r2SCAN with HSE06's shift run on amorphous 78.8SiO₂-10.3P₂O₅-7.9B₂O₃-3Y₂O₃ (mol%) (remark: a learned potential made the glass) finished: computed Tauc gap = 6.870 eV, refractive index at 633 nm = 1.495
r2SCAN meta-GGA run on Cd₂Pb₃Sn₃S₈ in Pmm2, +1% uniaxial strain along [100] finished: lattice constant a = 4.127 Å, lattice constant b = 11.60 Å, lattice constant c = 8.187 Å, density = 6.184 g/cm³, mean distance to the nearest neighbour = 2.816 Å, shortest distance from Sn to its first shell of neighbours = 2.791 Å
r2SCAN meta-GGA run on NdRh₂B₂C in I4/mmm, neutral carbon vacancy, C-rich finished: unrelaxed formation energy = 0.60 eV, change of net moment without 4f moments = 0.0 μB
PBEsol+U run on CuBOSe in Cc, at 6 GPa (remark: without LO-TO splitting) finished: highest zone-center phonon frequency = 1145 cm⁻¹
r2SCAN meta-GGA run on MgHfZr₂C in P4/mmm finished: unscreened plasma energy of free electrons = 3.79 eV, lowest plasmon = 15.89 eV, sunlight absorbed by an opaque piece = 51 %, daylight through a 10 nm film = 25 %, width of hyperbolic range = 0.00 eV, mean interband ε2 from 800 to 2500 nm = 15
r2SCAN meta-GGA run on Y3ZnSi2 in Pnma finished: resistivity times mean free path along worst axis = 81.7 ×10⁻¹⁶ Ω m²
BEEF-vdW run on CeRh2B2C in I4/mmm, (100) surface, 7.6 Å film (remark: doubtful: the average over energy may be far from the value at the Fermi level itself, and can even change the other way) finished: density of states within about 0.2 eV of the Fermi level = 1.824 states/eV per atom
SevenNet-l3i5 (machine-learned potential) run on Bi₂STeH₂ in P3̄m1 (remark: without LO-TO splitting) finished: highest zone-center phonon frequency = 750 cm⁻¹
HSE12s run on Zr₂TaRu₆Sn₃ in Cmmm finished: volume = 16.3 Å³ per atom
HSE06 hybrid DFT run on Ba₂HTeF in I4̄m2 finished: computed band gap = 2.69 eV
Stillinger-Weber (force field) run on Hg₃ZnSe₂Te₂ in Amm2 finished: volume = 29.4 Å³ per atom
r2SCAN meta-GGA run on phenacite (Be₂SiO₄), at 300 K finished: frequency below which heat is carried in 100 nm grains (50%) = 187 cm-1, frequency below which heat is carried in 100 nm grains (90%) = 376 cm-1